{"compound": "orthorhombic SnSr2", "space_group": "No. 62", "method": "DFT (r2SCAN)", "unit cell volume [Å³]": 459.6, "number of atoms in the cell": 12}
{"compound": "PSI3", "space_group": "P21/m", "method": "r²SCAN+rVV10", "cell volume (Z = 2) [Å³]": 365.2}
{"compound": "triclinic Cu2TlKBr3Cl", "space_group": "No. 1", "method": "DFT (r2SCAN)", "cell volume (8 atoms) [Å³]": 238.7}
{"compound": "Ga2AlAs3", "space_group": "P3m1", "method": "DFT (PBEsol)", "unit cell volume [Å³]": 138.0, "number of formula units Z": 1}
{"compound": "tetragonal Pd2AgRbO4", "space_group": "No. 139", "method": "DFT (r2SCAN)", "unit cell volume [Å³]": 484.5, "number of atoms in the cell": 32}
{"compound": "AuSn2", "space_group": "P63mc", "method": "r²SCAN+rVV10", "unit cell volume (6 atoms) [Å³]": 148.1}
{"compound": "tetragonal RhTa2Zr2", "space_group": "No. 139", "method": "r²SCAN+D3(BJ)+SOC", "volume of the conventional unit cell (10 atoms) [Å³]": 183.9}
{"compound": "cubic Re3Ir", "space_group": "No. 221", "method": "PET-OMat-S (machine-learned potential)", "unit cell volume (Z = 1) [Å³]": 59.42}
{"compound": "MgTiCu2", "space_group": "P4/mmm", "method": "DFT (PBEsol)", "unit cell volume (4 atoms) [Å³]": 58.58}
{"compound": "tetragonal Bi2ZrSc3", "space_group": "No. 115", "method": "DFT (r2SCAN)", "unit cell volume (6 atoms) [Å³]": 147.0}
{"compound": "orthorhombic In4Au", "space_group": "No. 68", "method": "PET-OMat-S (machine-learned potential)", "volume of the unit cell (Z = 4) [Å³]": 521.0}
{"compound": "L11 PtCu", "space_group": "R-3m", "method": "DFT (r2SCAN)", "conventional cell volume (hexagonal axes) [Å³]": 81.89, "number of atoms in the cell": 6}
{"compound": "monoclinic TlHg2AgSe2S2", "space_group": "No. 8", "method": "MS0", "unit cell volume [Å³]": 439.8, "number of atoms in the cell": 16}
{"compound": "orthorhombic Ga3P2As", "space_group": "No. 21", "method": "r²SCAN+SOC", "unit-cell volume (24 atoms) [Å³]": 505.0}
{"compound": "tetragonal Al2BP3", "space_group": "No. 119", "method": "LAK", "unit cell volume [Å³]": 211.7, "number of atoms in the cell": 12, "volume per atom [Å³]": 17.64}
{"compound": "GaN", "method": "SevenNet-l3i5+D3(BJ) (machine-learned potential)", "cell volume V [Å³]": 45.98, "number of atoms in the cell": 4}
{"compound": "hexagonal PtAcSi", "space_group": "No. 194", "method": "DFT (r2SCAN)", "unit cell volume [Å³]": 143.8, "number of atoms in the cell": 6}
{"compound": "Mg3Hg2SeTe4", "space_group": "Cm", "method": "PET-OMAD-S (machine-learned potential)", "cell volume [Å³]": 648.6, "number of formula units Z": 2, "volume per atom [Å³]": 32.43}
{"compound": "HgMoF6", "space_group": "R-3", "method": "r²SCAN+U", "unit-cell volume (hexagonal axes) [Å³]": 360.2, "number of formula units Z": 3}
{"compound": "tetragonal PbSnBa2O6", "space_group": "No. 123", "method": "DFT (PBEsol)", "unit cell volume [Å³]": 148.5, "number of formula units Z": 1}
{"compound": "CdZnSe2", "space_group": "R-3m", "method": "PET-OMat-S (machine-learned potential)", "cell volume (hexagonal axes) [Å³]": 258.6, "number of formula units Z": 3, "volume per atom [Å³]": 21.55}
{"compound": "marcasite-type RuSb2", "method": "r²SCAN+rVV10", "unit cell volume (Z = 2) [Å³]": 127.6, "volume per atom [Å³]": 21.27}
{"compound": "ScAg5", "space_group": "C2/m", "method": "hybrid DFT (HSE06)", "cell volume (12 atoms) [Å³]": 219.4, "volume per atom [Å³]": 18.28}
{"compound": "monoclinic NiPd4PtSi3", "space_group": "No. 6", "method": "RPBE", "conventional cell volume [Å³]": 129.9, "number of atoms in the cell": 9, "volume per atom [Å³]": 14.44}
{"compound": "Al2BAs3", "space_group": "Imm2", "method": "PET-MAD-S 1.6 (machine-learned potential)", "cell volume V [Å³]": 234.9, "number of atoms in the cell": 12}
{"compound": "monoclinic CoZnAg2S3", "space_group": "No. 6", "method": "r²SCAN+rVV10", "cell volume [Å³]": 1219, "number of formula units Z": 10}
{"compound": "rhombohedral Ti4Ge2N3", "space_group": "No. 166", "method": "DFT (r2SCAN)", "cell volume (hexagonal axes, Z = 3) [Å³]": 321.8, "volume per atom [Å³]": 11.92}
{"compound": "tetragonal Pt3Pd5Si4", "space_group": "No. 121", "method": "TPSS", "conventional cell volume (24 atoms) [Å³]": 369.6}
{"compound": "rhombohedral Pr2Sr2As3Br", "space_group": "No. 166", "method": "r²SCAN+rVV10", "volume of the unit cell (hexagonal axes, Z = 3) [Å³]": 719.8}
{"compound": "tetragonal Nb2Cu5LiS8", "space_group": "No. 119", "method": "DFT (r2SCAN)", "conventional cell volume [Å³]": 684.2, "number of formula units Z": 2}
{"compound": "tetragonal SnAl2BeAs4", "space_group": "No. 82", "method": "DFT (r2SCAN)", "volume of the conventional unit cell [Å³]": 361.8, "number of formula units Z": 2, "volume per atom [Å³]": 22.61}
{"compound": "hexagonal SnMgNa2", "space_group": "No. 194", "method": "r²SCAN+rVV10", "unit cell volume (Z = 2) [Å³]": 217.8}